## Mg3NbCo8 in P3m1
r²SCAN results
plasma energy ħω_p: 3.15 eV
√⟨v_F²⟩: 2.34 ×10⁵ m/s
product of resistivity and mean free path: 13.0 ×10⁻¹⁶ Ω m²
ħω_p,min: 3.07 eV
maximum Drude plasma frequency: 3.31 eV
ρλ along the most favorable axis: 12.7 ×10⁻¹⁶ Ω m²

## Zn-Ga-Bi compound Zn2Ga2Bi in #139
r²SCAN results
plasma energy ħω_p: 8.13 eV
√⟨v_F²⟩: 12.1 ×10⁵ m/s
product of resistivity and mean free path: 9.69 ×10⁻¹⁶ Ω m²
ħω_p,min: 5.76 eV
maximum Drude plasma frequency: 9.08 eV
ρλ along the most favorable axis: 7.97 ×10⁻¹⁶ Ω m²

## Ba2Rh4BiSb3 in P-4m2
r²SCAN results
plasma energy ħω_p: 3.66 eV
√⟨v_F²⟩: 4.25 ×10⁵ m/s
product of resistivity and mean free path: 16.2 ×10⁻¹⁶ Ω m²
ħω_p,min: 1.80 eV
maximum Drude plasma frequency: 4.29 eV
ρλ along the most favorable axis: 11.7 ×10⁻¹⁶ Ω m²

## Sr2BiF2 (strontium bismuth fluoride) in #139
r²SCAN results
plasma energy ħω_p: 4.34 eV
√⟨v_F²⟩: 11.0 ×10⁵ m/s
product of resistivity and mean free path: 28.6 ×10⁻¹⁶ Ω m²
ħω_p,min: 0.11 eV
maximum Drude plasma frequency: 5.32 eV
ρλ along the most favorable axis: 19.1 ×10⁻¹⁶ Ω m²